Computed values

| formula | space group | system | theory | remark | result |
|---|---|---|---|---|---|
| AgAu8Ga6 | No. 148 | - | DFT (r2SCAN) | - | Im ε_inter at ħω = 0.5 eV 81; Im ε_inter at ħω = 0.75 eV 55; Im ε_inter at ħω = 1 eV 43; Im ε_inter at ħω = 1.25 eV 38; Im ε_inter at ħω = 1.5 eV 30; Im ε_inter at ħω = 2 eV 14 |
| ZnInGeAs3 | No. 8 | O replacing As (OAs), 2a site (0.83, 0, 0.6), most favorable growth conditions for the defect | r2SCAN+rVV10 with HSE06 band edges | - | defect formation energy at the valence band maximum (q = +1) 1.51 eV; defect formation energy at the valence band maximum (q = 0) 1.81 eV; defect formation energy at the valence band maximum (q = -1) 2.23 eV |
| Fe2Ni9Ga | No. 123 | - | DFT (r2SCAN) | - | electric field gradient V_zz at Fe 0.35 ×10²¹ V/m²; η_Q(Fe) 0.00; electric field gradient V_zz at Ga 0.04 ×10²¹ V/m²; η_Q(Ga) 0.00; magnitude of e²qQ/h at the Ga site 0.166 MHz; position of the highest-frequency peak in the gallium NQR spectrum 0.083 MHz |
| AuIn5Te8 | No. 5 | T = 300 K | r2SCAN+rVV10 | - | phonon frequency below which 50% of the heat is carried for a grain size of 100 nm 27 1/cm; phonon frequency below which 90% of the heat is carried for a grain size of 100 nm 60 1/cm |
| amorphous Al62Y15Zr13La10 oxide | - | - | r2SCAN with HSE06's shift | a learned potential made the glass | theoretical Tauc bandgap E_g 5.889 eV; refractive index at a wavelength of 633 nm 1.820 |
| SrAu2ZnSn | I-4m2 | - | SG4 | - | average DOS within approximately ±0.2 eV of the Fermi level 0.495 states/eV per atom |
| Pb3SnBeTe5 | No. 160 | - | hybrid DFT (HSE06) | - | theoretical energy band gap 0.00 eV |
| Ge2P2S6 | Pc | at 300 K | r2SCAN+rVV10 | - | median speed of heat-carrying phonons along the lowest-κ direction 1.6 km/s; median phonon lifetime (heat-carrying modes, minimum-κ direction) 14 ps |
| LaBiScO2 | Cmcm | - | DFT (r2SCAN) | - | electric field gradient V_zz at O 0.62 ×10²¹ V/m²; η_Q(O) 0.14; magnitude of e²qQ/h at the O site 0.381 MHz; position of the highest-frequency peak in the oxygen NQR spectrum 0.114 MHz |
| AgBi2InS5 | No. 36 | - | hybrid DFT (HSE06) | - | theoretical minimum direct band gap 1.90 eV; theoretical energy gap including spin-orbit interaction 1.51 eV; theoretical E_g^dir (with SOC) 1.56 eV |
| Ca2Rh2Zn | No. 71 | - | DFT (r2SCAN) | - | avg. Bader charge (Ca) 1.31 e; avg. Bader charge (Rh) -1.27 e; avg. Bader charge (Zn) -0.09 e |
| fluoroperovskite CsCaF3 | - | H interstitial (H_i), Δμ at the growth limit of lowest defect ΔH_f | r2SCAN with HSE06 band edges | - | defect formation energy at mid-gap 1.59 eV |
| Pd3B | No. 182 | - | DFT (r2SCAN) | - | width of the energy range where the principal components of Re ε differ in sign 0.00 eV; average imaginary part of the interband relative permittivity (800–2500 nm) 32 |
| Y2PdGe2 | No. 127 | - | DFT (r2SCAN) | - | average DOS within approximately ±0.2 eV of the Fermi level 0.580 states/eV per atom |
| Au3Sn2Bi2 | No. 12 | - | r2SCAN+rVV10 | - | elastic shear modulus 19.2 GPa; Young's modulus 52.8 GPa; Poisson's ratio ν 0.37; ρ_calc 11.6 g/cm^3; inverse volume compressibility 67.2 GPa; elastic anisotropy index Aᵁ 0.48 |
| MgAl2TeS6 | C2/c | at 300 K | DFT (r2SCAN) | - | phonon frequency below which 50% of the heat is carried for a grain size of 100 nm 54 1/cm; phonon frequency below which 90% of the heat is carried for a grain size of 100 nm 214 1/cm |
| GdTeI | Pmmn | - | r2SCAN+rVV10 | - | absolute local spin moment on Gd including SOC 6.99 μB |
| CrTiN | No. 129 | - | DFT (r2SCAN) | The state that began with all its spins parallel has lost its moments, and lies 181 meV per spin above this order in r2SCAN, which is far less than parallel spins do in the model. So its spins don't follow the model, and none of these values can be relied on | antiferromagnetic-to-paramagnetic transition temperature 2030 K; T_MF 2960 K; θ_CW -2610 K; total magnon bandwidth W_mag 828 meV; maximum spin wave speed c_max 280 km/s; slowest spin-wave velocity v_sw 190 km/s |
| Y2Rh3Sb | No. 194 | - | DFT (r2SCAN) | - | theoretical energy gap including spin-orbit interaction 0.00 eV |
| Rh2TiGe | I4/mmm | (114) surface | DFT (r2SCAN) | - | vacuum work function 4.17 eV |
| Ca2Ag4F9 | C2/c | - | DFT (r2SCAN) | - | magnetization M 0.07 Bohr magnetons per atom |
| PrRhGe3 | No. 107 | - | hybrid DFT (HSE06) | - | intrinsic charge-carrier density (n_i, 300 K) 3.4e+21 per cm³; intrinsic charge-carrier density (n_i, 600 K) 3.4e+21 per cm³; intrinsic charge-carrier density (n_i, 900 K) 3.4e+21 per cm³ |
| CdBeSe2 | No. 33 | Er replacing Cd (ErCd) | r2SCAN with HSE06 band edges | further charges may be stable | unpaired electron count excluding 4f shells at charge +1 0.00; unpaired electron count excluding 4f shells at charge 0 1 |
| FeSbTe | No. 14 | - | DFT (r2SCAN) | - | occupation n_5s per Te atom 1.8; barycentre of the filled part of the Te 5s band referenced to the valence band edge E_v -11.57 eV; occupation n_5p per Te atom 4.2; barycentre of the filled part of the Te 5p band referenced to the valence band edge E_v -3.42 eV |
| Sr2Al2O5 | No. 46 | Ti replacing Al (TiAl), 4a site (0, 0, 0.5), most favorable growth conditions for the defect | r2SCAN with HSE06 band edges | further charges may be stable | defect formation energy at the valence band maximum (q = +1) -3.28 eV; defect formation energy at the valence band maximum (q = 0) 0.14 eV; defect formation energy at the valence band maximum (q = -1) 4.61 eV |
| ordered CoIn0.2Al0.8 | No. 123 | - | DFT (r2SCAN) | - | relative change in magnetic moment per unit volumetric strain, (dM/M)/(dV/V) 4.51; inverse volume compressibility 157 GPa |
| Sr2MgPt4In3 | P-4m2 | - | DFT (r2SCAN) | - | CIELAB lightness 83; a* value -2; yellowness (b*) 15; CIE 1976 a,b chroma 15 |
| HfNbC2 | No. 166 | (10-14) face | DFT (r2SCAN) | - | vacuum work function 3.57 eV |
| La2Pt6Al | No. 164 | - | DFT (r2SCAN) | - | magnetization M 0.00 Bohr magnetons per atom |
| ordered Mg0.5Zn0.5Se | No. 31 | Al replacing Zn (AlZn), Δμ at the growth limit of lowest defect ΔH_f | r2SCAN+rVV10 with HSE06 band edges | - | defect formation energy at mid-gap -0.34 eV |
| MgAu8Al2 | P-1 | - | hybrid DFT (HSE06) | - | theoretical energy band gap 0.00 eV |
| Ag3InTiTe4 | No. 215 | - | r2SCAN with spin–orbit coupling | - | r2SCAN band gap with spin-orbit coupling 1.21 eV |